First-principles data

* Ni₂PdPt₃Sb₆ (R3̄, no. 148): r2SCAN meta-GGA volume 19.6 Å³/atom
* Mg2Nb2C (P-3m1): r2SCAN meta-GGA volume 17.2 Å³/atom
* LiGaGe-type LiZnSb: r2SCAN+rVV10 volume 19.9 Å³/atom
* WMoIrPt (Pmmm, no. 47): HSE12 volume 14.7 Å³/atom
* HfRh₄Zn₂In (P4/mmm, no. 123): r2SCAN meta-GGA volume 15.0 Å³/atom
* RbSrCl₃ (R3̄, no. 148): r2SCAN+rVV10 volume 35.2 Å³/atom
* Al₂ZnSnN₄ (Pm, no. 6): DFT (PBEsol) volume 11.9 Å³/atom
* Pd₆AgAu₂ (C2/m, no. 12): r2SCAN meta-GGA volume 15.7 Å³/atom
* LuPuO₄ (P4/mmm, no. 123): r2SCAN meta-GGA volume 12.2 Å³/atom
* Rb₄NaPu₃O₈ (C2/m, no. 12): r2SCAN+U volume 17.9 Å³/atom
* ErI₂Br (C2/m, no. 12): r2SCAN+rVV10 volume 39.6 Å³/atom
* ordered W₀.₁₂₅Mo₀.₈₇₅ (R3̄m, no. 166): r2SCAN meta-GGA volume 15.7 Å³/atom
* Sc₇Ga₂Te₂ (Imm2, no. 44): r2SCAN+rVV10 volume 22.5 Å³/atom
* Rh₂B (Fdd2, no. 43): r2SCAN meta-GGA volume 11.8 Å³/atom
* SrPt2ZnCd (I-4m2): DFT-LDA volume 20.1 Å³/atom
* In₂GaTe₂Se (P3̄m1, no. 164), (112̄0) biaxial strain, ε = +3%: DFT-LDA volume 26.4 Å³/atom